DFT results

## TiS3 (No. 11), Pb_S defect (site 3 of 3), substituted fraction x = 1/24
LDA results
remark: doubtful: the moment doesn't fit the electron count, so bands are partly filled on this k-mesh
theoretical electronic gap between occupied and empty levels: 0.000 eV

## TaNbAsP (Pc), V substituting for Ta (site 1 of 2), 1 in 8
HSE06 results
theoretical electronic gap between occupied and empty levels: 0.000 eV

## In3GaSb4 (No. 25), Sb_i⁰ defect, supercell size: 32 atoms
r2SCAN results
theoretical electronic gap between occupied and empty levels: 0.000 eV

## Sr2ZnSb2 (Ibam), Ge substituting for Sb, 1 in 12
N12 results
theoretical electronic gap between occupied and empty levels: 0.000 eV

## Ga8As3Sb5 (Amm2), Te substituting for Sb (site 3 of 4), 1 in 10
BEEF-vdW results
theoretical electronic gap between occupied and empty levels: 0.000 eV

## Zr2SnSiTe2 (No. 115), v_Zr⁰ defect, supercell size: 24 atoms
N12 results
theoretical electronic gap between occupied and empty levels: 0.000 eV

## h-YInO3, Ba_Y defect (site 2 of 2), substituted fraction x = 1/6
DD-RSH-CAM results
theoretical electronic gap between occupied and empty levels: 0.000 eV
total spin magnetic moment of the cell: 1 μ_B
maximum spin magnetic moment on a single atom: 0.171 μ_B

## V2Sn2S3Se5, Va_S⁰ defect (site 1 of 3) in a sheet, supercell size: 36 atoms
HSE06 results
remark: doubtful: the cells may be in different spin or electronic states, so their differences needn't come from the stated change
theoretical electronic gap between occupied and empty levels: 0.886 eV